First-principles data

Crystal	Symmetry	Theory	Result
tetragonal lithium barium mercury antimonide Li$_3$Ba$_2$HgSb$_4$	No. 115	r²SCAN+rVV10	field gradient Vzz (Ba) -2.81 ×10²¹ V/m²; field gradient's asymmetry (Ba) 0.82; quadrupole coupling size (Ba) 16.0 MHz; highest NQR line (Ba) 8.87 MHz
orthorhombic intermetallic Mg$_8$RhIr$_2$	No. 71	r²SCAN	field gradient Vzz (Rh) -1.31 ×10²¹ V/m²
hexagonal intermetallic Ca$_2$CrAl$_3$	No. 194	r²SCAN	field gradient Vzz (Ca) 1.38 ×10²¹ V/m²; field gradient's asymmetry (Ca) 0.19; quadrupole coupling size (Ca) 1.36 MHz; highest NQR line (Ca) 0.291 MHz; field gradient Vzz (Cr) -0.88 ×10²¹ V/m²; field gradient's asymmetry (Cr) 0.70
Mg2NbRh3	P4/mmm	r²SCAN	field gradient Vzz (Mg) 0.08 ×10²¹ V/m²; field gradient's asymmetry (Mg) 0.00; quadrupole coupling size (Mg) 0.392 MHz; highest NQR line (Mg) 0.118 MHz; field gradient Vzz (Nb) 4.89 ×10²¹ V/m²; field gradient's asymmetry (Nb) 0.00
hexagonal intermetallic NbAuAl	No. 187	r²SCAN	field gradient Vzz (Nb) -16.2 ×10²¹ V/m²; field gradient's asymmetry (Nb) 0.00; quadrupole coupling size (Nb) 125 MHz; highest NQR line (Nb) 20.9 MHz; field gradient Vzz (Al) 2.14 ×10²¹ V/m²; field gradient's asymmetry (Al) 0.00
tetragonal ordered Ba$_{0.5}$Ca$_{0.5}$La	No. 99	r²SCAN	field gradient Vzz (Ba) -6.14 ×10²¹ V/m²; field gradient's asymmetry (Ba) 0.00; quadrupole coupling size (Ba) 35.1 MHz; highest NQR line (Ba) 17.5 MHz
YbPtIn	P-62m	r²SCAN	field gradient Vzz (In) -2.26 ×10²¹ V/m²; field gradient's asymmetry (In) 0.05; quadrupole coupling size (In) 42.2 MHz; highest NQR line (In) 7.04 MHz
AcAlPuO6	P312	r²SCAN+U	field gradient Vzz (Al) -0.25 ×10²¹ V/m²; field gradient's asymmetry (Al) 0.00; quadrupole coupling size (Al) 0.874 MHz; highest NQR line (Al) 0.262 MHz; field gradient Vzz (Ac) -28.3 ×10²¹ V/m²; field gradient's asymmetry (Ac) 0.00